DFT results

Task: estimate the GGA-PBEsol result for Bi$_{2}$In$_{3}$Au$_{2}$ [Fmm2].
Answer: unit-cell volume 670.4 Å³ and number of formula units Z 4

Q: What does vdW-DF-cx give for BiTeI [P$\bar{3}$m1]?
A: The unit-cell volume is 224.3 Å³, the number of atoms in the cell is 6 and the volume per atom is 37.39 Å³.